Calculated properties

HSE06 predicts that the (123) facet of AlAg2BO4 in I-4 (top layer O (out of AgO), then O, BO, Al and Ag, from the bulk band edges) has an E_vac − E_VBM of 7.38 eV. r²SCAN+rVV10 gives the (01-15) facet of Ac2BaO4 in R-3m an E_vac − E_VBM of 4.17 eV.